Calculated properties

[r²SCAN+rVV10] monoclinic K2PaSe3 (#12), at a temperature of 300 K: lattice contribution to the thermal conductivity along a within one grain of size 100 nm = 1.8 W/(m·K), b-axis lattice thermal conductivity of a single 100 nm grain = 1.5 W/(m·K), κL ∥ c (within one 100 nm grain) = 1.0 W/(m·K)
[DFT-r2SCAN] monoclinic CaO8SnV2 (#12), at a temperature of 300 K: lattice contribution to the thermal conductivity along a within one grain of size 100 nm = 2.6 W/(m·K), b-axis lattice thermal conductivity of a single 100 nm grain = 4.6 W/(m·K), κL ∥ c (within one 100 nm grain) = 3.0 W/(m·K)
[DFT-r2SCAN] monoclinic La2Ti2O7 (lanthanum dititanate) (#4), at a temperature of 300 K: lattice contribution to the thermal conductivity along a within one grain of size 100 nm = 2.3 W/(m·K), b-axis lattice thermal conductivity of a single 100 nm grain = 1.7 W/(m·K), κL ∥ c (within one 100 nm grain) = 0.99 W/(m·K)
[DFT-r2SCAN] tetragonal AlGaSe4Zn (#82), at a temperature of 300 K: lattice contribution to the thermal conductivity along a within one grain of size 100 nm = 4.1 W/(m·K), b-axis lattice thermal conductivity of a single 100 nm grain = 4.1 W/(m·K), κL ∥ c (within one 100 nm grain) = 4.9 W/(m·K)
[r²SCAN+rVV10] tetragonal MnSnTe4Tl2 (#121), at a temperature of 300 K: lattice contribution to the thermal conductivity along a within one grain of size 100 nm = 0.23 W/(m·K), b-axis lattice thermal conductivity of a single 100 nm grain = 0.23 W/(m·K), κL ∥ c (within one 100 nm grain) = 0.59 W/(m·K)
[r²SCAN+U] Mn3B7O13F (R3c), at 600 K: lattice contribution to the thermal conductivity along a within one grain of size 100 nm = 3.5 W/(m·K), b-axis lattice thermal conductivity of a single 100 nm grain = 3.5 W/(m·K), κL ∥ c (within one 100 nm grain) = 3.7 W/(m·K)
[r²SCAN+rVV10] Bi2OS2 (C2/m), at 300 K: lattice contribution to the thermal conductivity along a within one grain of size 100 nm = 0.82 W/(m·K), b-axis lattice thermal conductivity of a single 100 nm grain = 3.9 W/(m·K), κL ∥ c (within one 100 nm grain) = 0.94 W/(m·K)
[DFT-r2SCAN] Ga2Al2As2O9 (Pbam), at 600 K: lattice contribution to the thermal conductivity along a within one grain of size 100 nm = 2.1 W/(m·K), b-axis lattice thermal conductivity of a single 100 nm grain = 2.1 W/(m·K)